DFT results

* δ-NbN(100) grown on cubic GaN(100): r2SCAN+rVV10 (remark: this method failed a lab check: work of separation) interface separation energy 4.13 J/m²
* tetragonal ZrAl3(001) grown on tetragonal ThOTe(001): r2SCAN+rVV10 (remark: this method failed a lab check: work of separation) interface separation energy 0.95 J/m²
* orthorhombic V2MoO8(010) grown on rhombohedral LaCuO2(01-12): r2SCAN+rVV10 interface separation energy 1.59 J/m², shortest interatomic distance across the interface 1.86 angstrom, potential step due to the interface dipole 2.57 eV
* AlB2-type YSi2(10-10) grown on orthorhombic LaRh(010): r2SCAN+rVV10 interface separation energy 2.20 J/m², shortest interatomic distance across the interface 2.42 angstrom, contact potential difference V_CPD 1.66 eV
* Fm-3m Al(110) on P4mm PbTiO3(100): r2SCAN+rVV10 (remark: this method failed a lab check: work of separation) interface separation energy 1.33 J/m²
* C2/m CuAl(10-1) on P63/mmc Zr3Al3C5(0001): r2SCAN+rVV10 interface separation energy 2.31 J/m², shortest interatomic distance across the interface 2.20 angstrom, contact potential difference V_CPD 1.52 eV
* cubic TiW(100) [bcc (100)] grown on cubic Ge(100): r2SCAN+rVV10 (remark: this method failed a lab check: work of separation) interface separation energy 3.40 J/m²
* orthorhombic SrHfO3(001) grown on orthorhombic Sb2Se3(100): r2SCAN+rVV10 interface separation energy 0.56 J/m², shortest interatomic distance across the interface 2.58 angstrom, potential step due to the interface dipole -0.08 eV
* tetragonal HfO2(100) grown on orthorhombic MoO3(100): r2SCAN+rVV10 interface separation energy 0.70 J/m², shortest interatomic distance across the interface 2.21 angstrom, potential step due to the interface dipole -0.76 eV
* D022 NbGa3(101) grown on hexagonal C(0001): r2SCAN+rVV10 interface separation energy 0.369 J/m², shortest interatomic distance across the interface 3.23 angstrom, contact potential difference V_CPD -0.0530 eV
* Zn(0001) on top of anti-CdI2-structured Ta2C(01−12): r2SCAN+rVV10 work of interfacial separation per unit area 3.03 J/m², work of adhesion (capped at twice the metal surface energy) 1.15 J/m², contact angle θ 0 degrees, film–substrate separation 1.76 angstrom
* hexagonal Pd2Si(11-21) grown on tetragonal Hf2Ge(112): r2SCAN+rVV10 interface separation energy 3.37 J/m², shortest interatomic distance across the interface 2.49 angstrom, contact potential difference V_CPD 1.84 eV
* Au(111) on top of monoclinic tungsten trioxide-structured WO3(−101): r2SCAN+rVV10 (remark: this method failed a lab check: a work of adhesion's change between two substrates) work of interfacial separation per unit area 0.390 J/m², work of adhesion (capped at twice the metal surface energy) 0.390 J/m², contact angle θ 133 degrees
* Pm-3m CuAu3(111) on R-3 ZnGeO3(0001): r2SCAN+rVV10 (remark: this method failed a lab check: work of separation) interface separation energy 1.06 J/m²
* monoclinic V2Se9(110) grown on tetragonal Rb2HgO2(001): r2SCAN+rVV10 interface separation energy 0.27 J/m², shortest interatomic distance across the interface 3.12 angstrom, potential step due to the interface dipole 2.31 eV
* tetragonal Si3Ge(112) [diamond structure (110)] grown on cubic Ge(110): r2SCAN+rVV10 interface separation energy 2.93 J/m², shortest interatomic distance across the interface 2.41 angstrom, potential step due to the interface dipole -0.00936 eV
* CuAu(101) on top of rutile-structured RuO2(110): r2SCAN+rVV10 work of interfacial separation per unit area 1.56 J/m², work of adhesion (capped at twice the metal surface energy) 1.56 J/m², contact angle θ 84 degrees, film–substrate separation 1.60 angstrom
* trigonal Pd3P2S8(0001) grown on cubic Ge(111): r2SCAN+rVV10 interface separation energy 0.223 J/m², shortest interatomic distance across the interface 2.41 angstrom, potential step due to the interface dipole 0.371 eV
* cubic Rb2O(110) grown on anti-bixbyite Mg3P2(110): r2SCAN+rVV10 interface separation energy 1.29 J/m², shortest interatomic distance across the interface 1.86 angstrom, potential step due to the interface dipole -2.66 eV
* P63/mmc La(0001) on Pnnm FeP2(001): r2SCAN+rVV10 (remark: this method failed a lab check: work of separation) interface separation energy 3.49 J/m²
* orthorhombic CaAg(010) grown on bcc Ta(111): r2SCAN+rVV10 interface separation energy 2.22 J/m², shortest interatomic distance across the interface 2.89 angstrom, contact potential difference V_CPD -1.21 eV
* Sn(100) on top of Si3N4(10−10) (β-silicon nitride type): r2SCAN+rVV10 (remark: this method failed its lab check) work of interfacial separation per unit area 1.54 J/m², work of adhesion (capped at twice the metal surface energy) 1.19 J/m², contact angle θ 0 degrees
* tetragonal NbPd3(101) grown on cubic BP(110): r2SCAN+rVV10 (remark: this method failed a lab check: work of separation) interface separation energy 3.67 J/m²
* Pmmn Cu3Ge(001) on Fm-3m LaS(100): r2SCAN+rVV10 interface separation energy 1.81 J/m², shortest interatomic distance across the interface 2.57 angstrom, contact potential difference V_CPD 2.67 eV